First-principles data

compound & symmetry & system & method & remark & result & lab value \\
\hline
Cr (100)/monoclinic Al2O3 (100) contact & - & - & r2SCAN+rVV10 with HSE06 band edges & this method failed a lab check: a barrier's change between two metals on one substrate & n-type barrier height 0.887 eV; p-type barrier height 5.75 eV & - \\
Pnma HfSi(110) on Fm-3m SrS(100) & - & - & r2SCAN+rVV10 & this method failed a lab check: work of separation & work of separation W_sep 0.961 J/m² & - \\
BaCa2Ti2H14 & I4/mmm, No. 139 & - & r2SCAN meta-GGA & - & 5p orbital population per Ba atom (occupied states) 6.0; normalized first moment of the occupied Ba 5p projected density of states about the VBM -11.90 eV; 3d orbital population per Ti atom (occupied states) 3.0; normalized first moment of the occupied Ti 3d projected density of states about the VBM -1.90 eV; 1s orbital population per H atom (occupied states) 1.4; normalized first moment of the occupied H 1s projected density of states about the VBM -2.69 eV & - \\
kutnahorite (CaMn(CO3)2) & - & (01-12) facet, half a plane of O termination above half a plane of C2O2, half a plane of O and CaMn, from the bulk band edges & HSE06 hybrid DFT & - & surface electron affinity χ 1.8 eV & - \\
Ba(SCN)Cl & P21/m, No. 11 & - & r2SCAN meta-GGA & - & phonon free energy Fph(50 K) 64 meV per atom; phonon free energy Fph(100 K) 60 meV per atom; phonon free energy Fph(200 K) 41 meV per atom; phonon free energy Fph(298 K) 13 meV per atom; phonon free energy Fph(600 K) -111 meV per atom; phonon free energy Fph(1000 K) -330 meV per atom & - \\
C9H5F3MoO3 & P1, No. 1 & - & mTASK & - & calculated min. direct gap 3.871 eV & - \\
beryllium selenide (BeSe) & P63/mmc, No. 194 & - & HSE06 hybrid DFT & - & calculated VBM–CBM gap 1.1 eV & BeSe (adamantine, F-43m): band gap = 4.3 eV (300 K) \\
Na3BiMg2O6 & C2/m & at 300 K & r2SCAN meta-GGA & - & phonon frequency below which 50% of the heat is carried for a grain size of 100 nm 95 cm⁻¹; phonon frequency below which 90% of the heat is carried for a grain size of 100 nm 283 cm⁻¹ & - \\